First-principles data

At the GGA-PBEsol level, In₅Au₃Ag₃Pt [P3m1] shows a conventional cell volume (Z = 1) of 253.1 Å³.
According to GGA-PBEsol, GaSc7N8 [Pmm2] has a conventional cell volume of 222.1 Å³, a number of formula units Z of 1 and a volume per atom of 13.88 Å³.
At the BEEF-vdW level, Zn₂CdMg [Cmmm] shows a conventional cell volume of 155.4 Å³ and a number of formula units Z of 2.
At the r2SCAN+rVV10 level, Rh₂Nb₃As₂ [I4/mmm] shows a conventional cell volume of 227.6 Å³ and a number of atoms in the cell of 14.